| compound | symmetry | method | remark | net magnetic moment [μB/formula unit] |
|---|---|---|---|---|
| MgGaGeN3 | Cc | r2SCAN | - | 0.00 |
| ScGa$_{2}$CrO$_{6}$ | R3, #146 | HSE06 | another spin order may be lower | 3.0 |
| Fe$_{4}$Sb | I4/mmm, #139 | r2SCAN | - | 11.1 |
| Tl$_{3}$InCl$_{6}$ | Fm-3m, #225 | r2SCAN+rVV10 | - | 0.00 |